Simulation summary

With r²SCAN, we obtain for Mg4P6N12Se (I-43m) (at 600 kelvin) an isotopically pure lattice thermal conductivity of 14 W/(m K), an isochoric heat capacity of 2.76 MJ/(m³ K), a heat capacity weighted anharmonic linewidth percent of frequency of 1.3 and a cubic forces at classical thermal displacements percent of harmonic of 16.